Simulation summary

band alignment in G0W0 (on r2SCAN's bands) run on triclinic SrY2Si3O10 (space group P-1), (100)-oriented surface finished: surface G0W0 ionization potential = 9.73 eV, E_vac − E_CBM (G_0W_0) = 1.69 eV
band alignment in G0W0 (on r2SCAN's bands) run on scheelite-type BaMoO4 (space group I41/a), (001) surface finished: surface G0W0 ionization potential = 8.46 eV, surface one-shot GW electron affinity at the most stable facet = 1.88 eV